DFT results

Ni2Ru2Ir (P21/m) by r²SCAN => energy above hull 93 meV/atom, cohesive energy 5.75 eV/atom, states at Fermi level 1.20 per eV per atom, unenhanced Sommerfeld coefficient 14.20 mJ/(mol K²), density 13.58 g/cm³, formation energy with spin-orbit coupling 0.053 eV/atom
ZrGa3 (Pm-3m) by r²SCAN => energy above hull 40 meV/atom, cohesive energy 4.03 eV/atom, states at Fermi level 0.36 per eV per atom, unenhanced Sommerfeld coefficient 3.40 mJ/(mol K²), density 7.29 g/cm³ [lab value: ZrGa3 (tetragonal, I4/mmm): Sommerfeld coefficient 2.5 mJ/(mol K²)]
Nb5Mo4Co (P4/mmm) by r²SCAN => energy above hull 25 meV/atom, cohesive energy 6.05 eV/atom, states at Fermi level 0.66 per eV per atom, unenhanced Sommerfeld coefficient 15.6 mJ/(mol K²), density 9.24 g/cm³
Ca4PtAg (P4/mmm) by r²SCAN => energy above hull 79 meV/atom, cohesive energy 3.28 eV/atom, states at Fermi level 0.43 per eV per atom, unenhanced Sommerfeld coefficient 6.06 mJ/(mol K²), density 4.24 g/cm³, formation energy with spin-orbit coupling -0.449 eV/atom
LaCuZn (P-62m) by r²SCAN => energy above hull 38 meV/atom, cohesive energy 3.36 eV/atom, states at Fermi level 0.82 per eV per atom, unenhanced Sommerfeld coefficient 5.79 mJ/(mol K²), density 7.09 g/cm³
Sr2IrZn7 (P-4m2) by r²SCAN => energy above hull 75 meV/atom, cohesive energy 2.34 eV/atom, states at Fermi level 0.50 per eV per atom, unenhanced Sommerfeld coefficient 11.7 mJ/(mol K²), density 7.04 g/cm³, formation energy with spin-orbit coupling -0.239 eV/atom
La2PdZn4Si3 (P-4m2) by r²SCAN => energy above hull 91 meV/atom, cohesive energy 3.74 eV/atom, states at Fermi level 0.36 per eV per atom, unenhanced Sommerfeld coefficient 8.5 mJ/(mol K²), density 6.50 g/cm³
Ti2Nb4C3As3 (C2/c) by r²SCAN => energy above hull 0.0 meV/atom, cohesive energy 6.42 eV/atom, states at Fermi level 0.25 per eV per atom, unenhanced Sommerfeld coefficient 7.0 mJ/(mol K²), density 7.21 g/cm³
Ca2Cu3Al (P63/mmc) by r²SCAN => energy above hull 42 meV/atom, cohesive energy 3.42 eV/atom, states at Fermi level 0.47 per eV per atom, unenhanced Sommerfeld coefficient 6.66 mJ/(mol K²), density 4.57 g/cm³
Sc3Co2In (P4/mmm) by r²SCAN => energy above hull 0.0 meV/atom, cohesive energy 4.40 eV/atom, states at Fermi level 0.33 per eV per atom, unenhanced Sommerfeld coefficient 4.68 mJ/(mol K²), density 5.67 g/cm³
V5W11 (P4/mmm) by r²SCAN => energy above hull 9 meV/atom, cohesive energy 7.02 eV/atom, states at Fermi level 0.41 per eV per atom, unenhanced Sommerfeld coefficient 15.5 mJ/(mol K²), density 15.73 g/cm³, formation energy with spin-orbit coupling -0.076 eV/atom
antifluorite Ir2P by r²SCAN => energy above hull 0.0 meV/atom, cohesive energy 6.35 eV/atom, states at Fermi level 0.25 per eV per atom, unenhanced Sommerfeld coefficient 1.80 mJ/(mol K²), density 16.16 g/cm³, formation energy with spin-orbit coupling -0.437 eV/atom [lab value: density 16.163 g/cm³ (x-ray)]
Mg4Zn2Ga5 (P2/m) by r²SCAN => energy above hull 63 meV/atom, cohesive energy 2.28 eV/atom, states at Fermi level 0.32 per eV per atom, unenhanced Sommerfeld coefficient 8.1 mJ/(mol K²), density 4.90 g/cm³
NiCu (I4_1/amd) by r²SCAN => energy above hull 62 meV/atom, cohesive energy 4.21 eV/atom, states at Fermi level 1.07 per eV per atom, unenhanced Sommerfeld coefficient 5.06 mJ/(mol K²), density 9.29 g/cm³
Y4Ni2InSi4 (C2/m) by r²SCAN => energy above hull 5 meV/atom, cohesive energy 5.11 eV/atom, states at Fermi level 0.30 per eV per atom, unenhanced Sommerfeld coefficient 7.8 mJ/(mol K²), density 5.55 g/cm³
CrMn4Ru (C2) by r²SCAN => energy above hull 247 meV/atom, cohesive energy 3.64 eV/atom, states at Fermi level 0.64 per eV per atom, unenhanced Sommerfeld coefficient 9.06 mJ/(mol K²), density 7.40 g/cm³
TiPt2Zn2 (C2/m) by r²SCAN => energy above hull 79 meV/atom, cohesive energy 4.48 eV/atom, states at Fermi level 0.46 per eV per atom, unenhanced Sommerfeld coefficient 5.35 mJ/(mol K²), density 12.9 g/cm³, formation energy with spin-orbit coupling -0.662 eV/atom
Au2InSnBi (C2/m) by r²SCAN+rVV10 => energy above hull 76 meV/atom, cohesive energy 3.35 eV/atom, states at Fermi level 0.39 per eV per atom, unenhanced Sommerfeld coefficient 4.65 mJ/(mol K²), density 11.19 g/cm³, formation energy with spin-orbit coupling -0.087 eV/atom
Sc6Cu5Al (Cmmm) by r²SCAN => energy above hull 10 meV/atom, cohesive energy 4.24 eV/atom, states at Fermi level 0.65 per eV per atom, unenhanced Sommerfeld coefficient 18.4 mJ/(mol K²), density 4.88 g/cm³
NbMoRu (P4/nmm) by r²SCAN => energy above hull 107 meV/atom, cohesive energy 6.23 eV/atom, states at Fermi level 0.65 per eV per atom, unenhanced Sommerfeld coefficient 4.59 mJ/(mol K²), density 10.1 g/cm³
La7RhPt4 (Cm) by r²SCAN => energy above hull 15 meV/atom, cohesive energy 5.65 eV/atom, states at Fermi level 0.71 per eV per atom, unenhanced Sommerfeld coefficient 20.0 mJ/(mol K²), density 8.76 g/cm³, formation energy with spin-orbit coupling -0.984 eV/atom
Pt3Ge2 (Cmcm) by r²SCAN => energy above hull 10 meV/atom, cohesive energy 5.40 eV/atom, states at Fermi level 0.36 per eV per atom, unenhanced Sommerfeld coefficient 4.20 mJ/(mol K²), density 14.99 g/cm³, formation energy with spin-orbit coupling -0.396 eV/atom
Fr2U3S6 (C2/m) by r²SCAN+rVV10 => energy above hull 0.0 meV/atom, states at Fermi level 0.34 per eV per atom, unenhanced Sommerfeld coefficient 8.7 mJ/(mol K²), density 6.15 g/cm³, formation energy with spin-orbit coupling -1.750 eV/atom
Ti3MoRh2 (P4/mmm) by r²SCAN => energy above hull 47 meV/atom, cohesive energy 5.74 eV/atom, states at Fermi level 0.62 per eV per atom, unenhanced Sommerfeld coefficient 8.82 mJ/(mol K²), density 8.20 g/cm³